Calculated properties

At the MS-B86bl level, PtNi7 (space group P-6m2) (remark: another spin order may be lower) shows a magnetic moment of 5.24 μB/formula unit.
According to r2SCAN+rVV10, RbV2HS2 (space group P4/mmm) has a magnetic moment of 0.00 μB/formula unit.